First-principles data

1. LiSc$_{2}$Si$_{2}$ (space group P4/mbm, #127): DFT (r2SCAN) incompressibility 80 GPa
2. AsH$_{3}$MnO$_{6}$ (space group P2$_{1}$, #4): r2SCAN+rVV10 density 3.64 g cm⁻³, formation energy ΔE$_{cp}$ relative to the most competing phases 46 meV/atom, atomization energy per atom 4.15 eV/atom
3. BNi$_{2}$ (space group I4/mcm, #140): PBEsol+DMFT at 600 K with a fixed double counting, paramagnetic PM-state E$_{gap}$ (DMFT) 0.0 eV, DMFT quasiparticle mass enhancement m*/m$_{b}$ 1.4, DMFT Sommerfeld coefficient per mole of formula units 5.6 mJ/(mol K²), largest unscreened (instantaneous) local moment along one axis within DMFT 1.04 μB, DMFT long-time local moment along one axis in the paramagnetic state, maximum over sites 0.1 μB; vs experiment: band gap 0 eV (metallic, no gap)
4. AlGaPd$_{2}$ (space group R$\bar{3}$, #148): DFT (r2SCAN) density 8.88 g cm⁻³, formation energy ΔE$_{cp}$ relative to the most competing phases 17 meV/atom, atomization energy per atom 4.43 eV/atom, Fermi-level density of states 0.20 per eV per atom